Simulation summary

- orthorhombic CsLaSiS4 [P212121]: HSEsol net magnetic moment 0.00 μB/formula unit
- trigonal LaZrO2 [P3]: DFT (r2SCAN) net magnetic moment 0.00 μB/formula unit
- cubic VIrBe2 [Fm-3m]: DFT (r2SCAN) net magnetic moment 0.00 μB/formula unit
- tetragonal Mg2HgZnSe4 [I-42m]: DFT (r2SCAN) net magnetic moment 0.00 μB/formula unit
- Cu2ZnGeO4 [P2/c]: DFT (r2SCAN) net magnetic moment 0.00 μB/formula unit
- orthorhombic Cu17Mg7O24 [Pmm2]: r2SCAN+U net magnetic moment 1.00 μB/formula unit
- triclinic La7Ta3W4O30 [P-1]: hybrid DFT (HSE06) net magnetic moment 0.00 μB/formula unit
- Pb5Cu(SeO3)4Cl4 [C2/c]: r2SCAN+U net magnetic moment 0.00 μB/formula unit
- hexagonal BeO [P63/mmc]: DFT (r2SCAN) net magnetic moment 0.00 μB/formula unit
- BaCoPtO4 [P4/mbm]: r2SCAN+U (remark: the magnetic order is undecided) net magnetic moment 0.00 μB/formula unit
- Y2BiO5 [Immm]: r2SCAN+rVV10 net magnetic moment 0.00 μB/formula unit
- Cr3AgN [P-4m2]: rVV10 net magnetic moment 0.00 μB/formula unit
- hexagonal LaTh6Au3 [P63mc]: DFT (r2SCAN) net magnetic moment 0.00 μB/formula unit
- tetragonal La2Co2AlAs [P4mm]: LAK (remark: another spin order may be lower) net magnetic moment 1.66 μB/formula unit
- monoclinic MnGa2Sn [P21/c]: DFT (r2SCAN) net magnetic moment 0.00 μB/formula unit
- monoclinic Y2CoS [P21/m]: DFT (PBEsol) (remark: another spin order may be lower) net magnetic moment 0.51 μB/formula unit